First-principles data

Calculations on holes in Cs2PtF6 (P-3m1) with r2SCAN + SOC (remark: The holes are so heavy that they may hop rather than move in bands, which the calculation assumes) yield a highest power factor normalised by the relaxation time at 300 K of 0.31 ×10¹⁰ W/(m K² s), a highest power factor normalised by the relaxation time at 600 K of 0.16 ×10¹⁰ W/(m K² s) and a highest power factor normalised by the relaxation time at 900 K of 0.11 ×10¹⁰ W/(m K² s). Calculations on La6PtO12 (R-3) with r2SCAN meta-GGA yield a one-dimensional rms displacement of La atoms at 298 K of 0.073 Å, a one-dimensional rms displacement of Pt atoms at 298 K of 0.060 Å and a one-dimensional rms displacement of O atoms at 298 K of 0.090 Å. Calculations on Tl2Ni(H2P2O7)2·2H2O (P-1) with r2SCAN+U+rVV10 yield a thallium electric field gradient (Vzz) of -6.38 ×10²¹ V/m², an electric field gradient asymmetry η at the thallium nucleus of 0.07, a nickel electric field gradient (Vzz) of -1.56 ×10²¹ V/m², an electric field gradient asymmetry η at the nickel nucleus of 0.47, a magnitude of CQ(Ni) of 6.12 MHz and a highest nuclear quadrupole resonance frequency of nickel of 3.17 MHz. With r2SCAN meta-GGA, we obtain for MgZnSnO4 (Imma) (at 600 kelvin) a cubic anharmonic force as a percentage of the harmonic force at classical thermal displacements of 23, a percentage share of four-phonon interactions in the scattering of heat-conducting phonons of 8 and a 100 × κC/(κP + κC) of 6. Calculations on CsKSnO3 (C2/c) with r2SCAN meta-GGA yield a cesium 5p occupation number per atom of 5.9, a centre of gravity of the occupied Cs 5p states with respect to the top of the valence band of -7.29 eV, a potassium 3p occupation number per atom of 6.0, a centre of gravity of the occupied K 3p states with respect to the top of the valence band of -12.11 eV, a tin 5s occupation number per atom of 0.7 and a centre of gravity of the occupied Sn 5s states with respect to the top of the valence band of -5.62 eV. Calculations on a silver antisite on the magnesium site in AgMg2InSe4 (I-42m) with r2SCAN+rVV10 with HSE06 band edges yield a number of unpaired electrons in the +1 charge state of 0.00, a number of unpaired electrons in the 0 charge state of 1 and a number of unpaired electrons in the -1 charge state of 0.00. With r2SCAN meta-GGA, we obtain for HfCoRu2C (P4/mmm) a magnitude of CQ(Co) of 20.7 MHz, a highest nuclear quadrupole resonance frequency of cobalt of 4.44 MHz, a ruthenium electric field gradient (Vzz) of -4.49 ×10²¹ V/m², an electric field gradient asymmetry η at the ruthenium nucleus of 0.52, a magnitude of CQ(Ru) of 50.0 MHz and a highest nuclear quadrupole resonance frequency of ruthenium of 14.3 MHz. Calculations on perovskite KMgH3 with r2SCAN meta-GGA yield a H2 release energy of 1.13 eV per molecule and a weight fraction released as H2 in the first step of 0.76 %.